Calculated properties

[DFT (r2SCAN)] CaLuSi₂ (space group Pmma): computed band gap = 0.00 eV
[QSGW] ordered Mg₀.₅Zn₀.₅Se (space group P-4m2): computed band gap = 3.75 eV